Calculated properties

At the DFT-r2SCAN level, ZnSnAs2 (R-3m) shows a net moment of 0.00 μB/formula unit.